DFT results

MgPSe3 in R-3
functional: r2SCAN+rVV10
cell volume (hexagonal axes, Z = 6): 716.4 Å³

Al4GeSiAs4 in P3m1
functional: HSE06
conventional cell volume: 679.5 Å³
number of atoms in the cell: 30
volume per atom: 22.65 Å³

α-WB in I4_1/amd
functional: r2SCAN
cell volume (Z = 8): 165.4 Å³
volume per atom: 10.34 Å³

PdSn2 in Fm-3m
functional: PBEsol
unit cell volume (12 atoms): 267.5 Å³

WTeO6 in R-3
functional: PBE
unit cell volume (hexagonal axes, 24 atoms): 306.8 Å³

Ta2MoBSb in Cmcm
functional: r2SCAN+rVV10
unit cell volume: 332.0 Å³
number of atoms in the cell: 20

Au3Sn in Fm-3m
functional: PET-MAD-S 1.6 (machine-learned potential)
conventional cell volume: 307.4 Å³
number of atoms in the cell: 16
volume per atom: 19.21 Å³

CdInAsS in R3m
functional: HSE06+D3
conventional cell volume (hexagonal axes, 12 atoms): 312.0 Å³

KCuSe in P6_3/mmc
functional: r2SCAN
unit-cell volume: 144.5 Å³
number of formula units Z: 2
volume per atom: 24.08 Å³

TlTaS3 in Pnma
functional: revTPSS
unit cell volume (Z = 4): 461.4 Å³
volume per atom: 23.07 Å³

ZrCuAl in Imma
functional: r2SCAN
conventional cell volume: 194.9 Å³
number of atoms in the cell: 12
volume per atom: 16.24 Å³

Cs5Ag3 in P3m1
functional: PET-OMat-S (machine-learned potential)
volume of the conventional unit cell: 548.3 Å³
number of formula units Z: 1

1T-SnSe2 in P-3m1
functional: PBE+D3(BJ)
volume of the conventional unit cell (Z = 1): 76.70 Å³

HfFe4Al in F-43m
functional: r2SCAN
volume of the unit cell (Z = 4): 320.9 Å³
volume per atom: 13.37 Å³

MoP in P6_3/mmc
functional: SevenNet-l3i5 (machine-learned potential)
conventional cell volume (4 atoms): 57.83 Å³

LuBiO2Cl2 in P4mm
functional: r2SCAN
conventional cell volume (Z = 1): 104.4 Å³
volume per atom: 17.40 Å³